First-principles data

Crystal	Space group	System	Functional	Remark	Result
GeSc2Se4	Fd-3m	Ge-on-Sc antisite (Ge_Sc), growth conditions giving the lowest defect formation energy	r2SCAN+rVV10 with HSE06 band edges	-	formation energy (charge -1, Fermi level at VBM) 0.41 eV
SScTi	P4/nmm	-	DFT (r2SCAN)	metallic, and in good metals electrons carry most of the heat	bulk-to-shear modulus ratio 1.54; longitudinal sound velocity 7.05 km s⁻¹; transverse acoustic velocity 4.16 km s⁻¹; Debye sound velocity vD 4.61 km s⁻¹; θ_Debye 522 K; theoretical minimum κL 1.2 W m⁻¹ K⁻¹
Au3Mg2Sc2	R-3m	-	DFT (r2SCAN)	-	abs(CQ) for Mg 4.53 MHz; max. NQR freq. (Mg) 1.36 MHz
In3Sc3Te8U	R-3m	-	r2SCAN+rVV10	-	electric field gradient Vzz at Sc -0.55 ×10²¹ V/m²; Sc quadrupolar asymmetry parameter ηQ 0.51; abs(CQ) for Sc 2.92 MHz; max. NQR freq. (Sc) 0.609 MHz; electric field gradient Vzz at In -0.95 ×10²¹ V/m²; In quadrupolar asymmetry parameter ηQ 0.77